Simulation summary

[r2SCAN+rVV10] Sr4As2O(001) [I4/mmm], terminated by Sr over As: E − E_VBM of occupied surface states = 0.32 eV, directionally averaged tensile surface stress = 1.0 N/m